[r2SCAN+rVV10] CdZnSe2 (P3m1): Cd root mean square displacement (1D RMSD) at 298 K = 0.142 angstrom, Zn root mean square displacement (1D RMSD) at 298 K = 0.125 angstrom, Se root mean square displacement (1D RMSD) at 298 K = 0.116 angstrom
[r2SCAN+U] SrAg2MnV2O8 (C2/c), (001) surface, ending in half a plane of SrO2 over V: energy separation of unfilled surface states below the conduction-band bottom = 0.19 eV, mean of the two principal surface stresses (tension positive) = 1.6 N/m
[r2SCAN] FePd5S (P4/mmm, tetragonal): net magnetization = 0.0 μ_B/atom
[r2SCAN] RbHB2P2O9 (P2_1/c, monoclinic), at 300 K: phonon thermal conductivity in the b direction inside one 100 nm grain = 1.1 W m-1 K-1
[r2SCAN+U] NiRhBO5 (P-1, triclinic): free-carrier plasma frequency = 1.28 eV, root-mean-square Fermi velocity = 1.54 ×10⁵ m/s, product of resistivity and mean free path = 50.1 ×10⁻¹⁶ Ω m², minimum unscreened plasma frequency = 0.78 eV, largest intraband plasma frequency = 1.65 eV, resistivity–mean free path product along the best axis = 32.0 ×10⁻¹⁶ Ω m²
[r2SCAN+U] BiFeO3 (R3m, rhombohedral), O 1s core level: VBM-referenced binding energy (BE) = 527.86 eV
[r2SCAN+rVV10] F-43m GaP(110) on P63/mmc MoS2(0001): separation work = 0.265 J/m², minimum interfacial distance = 3.37 angstrom, potential step due to the interface dipole = -0.0801 eV
[r2SCAN] KSmTe2 (R-3m): formation energy from the elements = -1.6 eV per atom
[r2SCAN] AlSnO(BO3) (Pnma, orthorhombic): theoretical direct-gap volume deformation potential a_V = 9.02 eV, hydrostatic bulk modulus = 94.9 GPa
[r2SCAN] Mg4Au2Ga (R-3m, rhombohedral): ε_2^inter(0.5 eV) = 79, ε_2^inter(0.75 eV) = 66, ε_2^inter(1 eV) = 61, ε_2^inter(1.25 eV) = 34, ε_2^inter(1.5 eV) = 29, ε_2^inter(2 eV) = 20
[r2SCAN] Nb2VFe3 (P6_3/mmc, hexagonal): color coordinate L* = 82, CIE 1976 a* coordinate = -1, b* = 5, chroma in the CIE L*a*b* colour space = 5
[r2SCAN+rVV10] P6/mmm ScB2(10-11) on P63/mmc Zr2N2S(0001) (remark: this method failed a lab check: work of separation): separation work = 2.33 J/m²
[r2SCAN] Y6SbP2Se3 (P-1, triclinic), carbon on the phosphorus site, 1 in 6: substitution energy = 2.6 eV
[r2SCAN+rVV10] K2Sc2PuS6 (C2/m): electron occupation of the 3p subshell per sulfur atom = 4.8, normalized first moment of the occupied S 3p projected density of states about the VBM = -2.11 eV
[r2SCAN] NbNiGa (P-6m2): formation energy from the elements = -0.4 eV per atom
[r2SCAN+SOC] BeCdSn2P4 (I-4, tetragonal): undoped conductivity σ along lattice vector a divided by scattering time τ at 600 K = 9.9e-05 ×10¹⁸ per Ω m s, undoped conductivity σ along lattice vector a divided by scattering time τ at 900 K = 0.0084 ×10¹⁸ per Ω m s, intrinsic electrical conductivity in the c direction divided by the relaxation time at 600 K = 6e-05 ×10¹⁸ per Ω m s, intrinsic electrical conductivity in the c direction divided by the relaxation time at 900 K = 0.0049 ×10¹⁸ per Ω m s
[r2SCAN+rVV10] monoclinic Al2O3(100) deposited on rhombohedral BaTiO3(11-20): separation work = 0.99 J/m², minimum interfacial distance = 1.86 angstrom, potential step due to the interface dipole = 1.40 eV
[r2SCAN+rVV10] AlSeI (Pca2_1, orthorhombic): average Al Bader charge = 2.21 e, average Se Bader charge = -1.51 e, average I Bader charge = -0.70 e
[r2SCAN] W3MnIr4 (I4/mmm): modulus of the Mn atomic spin moment with SO coupling = 3.22 μB
[r2SCAN] RbLaW2O8 (C2/m, monoclinic): shear modulus G = 37 GPa, Young's modulus (Y) = 98 GPa
[r2SCAN] Ti3RhPdIn3 (P-6, hexagonal): N(E_F) = 0.72 per eV per atom
[r2SCAN] NaY3SiS7 (P6_3, hexagonal), at 600 K: third-order anharmonic force in classically sampled thermal configurations as a percent of the harmonic force = 22, percent 4-phonon contribution to τ⁻¹ of heat-carrying phonons = 11, off-diagonal contribution to lattice thermal conductivity in percent = 32
[r2SCAN+rVV10 with HSE06 band edges] tetragonal In(101)/tetragonal NbO2(100) Schottky contact (remark: this method failed a lab check: a barrier's change between two metals on one substrate): n-SBH = 0.411 eV, p-SBH = 1.11 eV
[r2SCAN+rVV10] Co2NbTe6 (P6_3/mcm, hexagonal): net magnetization = 0.0 μ_B/atom